orthorhombic CeH₃Ir (Cmcm, #63) by r2SCAN → average Bader volume of Ce 18.4 Å^3, average Bader volume of Ir 20.8 Å^3, average Bader volume of H 5.6 Å^3
monoclinic HgSe₃Zn₂ (Cc, #9) by r2SCAN+rVV10 → average Bader volume of Hg 26.0 Å^3, average Bader volume of Zn 14.7 Å^3, average Bader volume of Se 30.3 Å^3
monoclinic K₂LaPuS₄ (P2/m, #10) by r2SCAN+rVV10 → average Bader volume of K 21.2 Å^3, average Bader volume of La 21.3 Å^3, average Bader volume of Pu 21.0 Å^3, average Bader volume of S 34.3 Å^3
trigonal CaMn₈S₁₆ (P3̄m1, #164) by r2SCAN+rVV10 → average Bader volume of Ca 14.0 Å^3, average Bader volume of Mn 9.1 Å^3, average Bader volume of S 24.6 Å^3
monoclinic Br₉Cs₃In₂Pu (C2/m, #12) by r2SCAN+U → average Bader volume of Cs 43.8 Å^3, average Bader volume of In 24.4 Å^3, average Bader volume of Pu 21.4 Å^3, average Bader volume of Br 43.3 Å^3
orthorhombic AuBi₃Ga (Ima2, #46) by r2SCAN+rVV10 → average Bader volume of Au 24.9 Å^3, average Bader volume of Ga 18.1 Å^3, average Bader volume of Bi 32.1 Å^3
tetragonal CHo₉O₄Sb₅ (P4/n, #85) by r2SCAN → average Bader volume of Ho 16.3 Å^3, average Bader volume of C 17.5 Å^3, average Bader volume of Sb 42.2 Å^3, average Bader volume of O 13.9 Å^3
trigonal ordered Mg₀.₅Cd₀.₅S (P3m1, #156) by r2SCAN → average Bader volume of Mg 6.5 Å^3, average Bader volume of Cd 20.2 Å^3, average Bader volume of S 34.7 Å^3
PbZrBr6 (C2/m) by r2SCAN+rVV10 → average Bader volume of Pb 25.1 Å^3, average Bader volume of Zr 12.8 Å^3, average Bader volume of Br 37.8 Å^3
monoclinic C₃H₁₀Br₃NSn (P2₁, #4) by r2SCAN+rVV10 → average Bader volume of N 8.6 Å^3, average Bader volume of H 6.0 Å^3, average Bader volume of Sn 27.7 Å^3, average Bader volume of C 9.5 Å^3, average Bader volume of Br 39.1 Å^3
monoclinic CuNiO₈S₂ (P2₁/c, #14) by r2SCAN+U → average Bader volume of Cu 9.9 Å^3, average Bader volume of Ni 8.8 Å^3, average Bader volume of S 3.4 Å^3, average Bader volume of O 13.6 Å^3
La5IrS4 (I4/mmm) by r2SCAN+rVV10 → average Bader volume of La 22.2 Å^3, average Bader volume of Ir 31.9 Å^3, average Bader volume of S 28.1 Å^3